First-principles data

| formula | space group | theory | remark | result |
|---|---|---|---|---|
| LaS₆ScY₂ | C2/m, #12 | PBEsol | - | cell volume V (20 atoms) 447.6 Å³ |
| AsNbO₄ | Pna2₁, #33 | r2SCAN | - | volume of the conventional unit cell (24 atoms) 321.8 Å³ |
| BInPSb | P3m1, #156 | r2SCAN | - | cell volume V 87.42 Å³; number of formula units Z 1; volume per atom 21.86 Å³ |
| CoCrLi₂P₂ | P4̄m2, #115 | PBE | - | unit-cell volume (Z = 1) 83.20 Å³ |
| HfSe3 | P21/m | r2SCAN+D3(BJ) | - | unit cell volume (Z = 2) 188.5 Å³; volume per atom 23.57 Å³ |
| half-Heusler TiCoSb | F-43m | optB88-vdW | - | unit cell volume 206.6 Å³; number of atoms in the cell 12 |
| Hf5Pd | P4/mmm | vdW-DF3-opt1 | - | cell volume (Z = 1) 120.8 Å³ |
| Pt₃S₂Se₄ | Cm, #8 | GFN1-xTB (tight binding) | doubtful: it relaxed to a cell whose proportions differ from the given one's by over 8% | volume of the unit cell (18 atoms) 340.9 Å³; volume per atom 18.94 Å³ |